DFT results

* Rh$_2$CdGa$_3$ (Fmmm, No. 69): TPSS calculated band gap E$_g$ 0.0 eV
* Rh$_5$Cu (P4/mmm, No. 123): DFT-HSE06 calculated band gap E$_g$ 0.0 eV
* BiInO3 (R3c): DFT-HSE06 calculated band gap E$_g$ 4.3 eV
* La$_2$YAgS$_5$ (Cmc2$_1$, No. 36): DFT-HSE06 calculated band gap E$_g$ 1.0 eV
* HfTa3Ge4As4 (P4mm): DFT-r2SCAN calculated band gap E$_g$ 0.0 eV
* BaMnP (P4/nmm, No. 129): r2SCAN+rVV10 calculated band gap E$_g$ 0.0 eV
* Bi$_2$Si$_3$O$_9$ (P6$_3$/m, No. 176): DFT-r2SCAN calculated band gap E$_g$ 4.3 eV
* NaCu$_2$LaSb$_2$ (P-3m1, No. 164): revTPSS calculated band gap E$_g$ 0.0 eV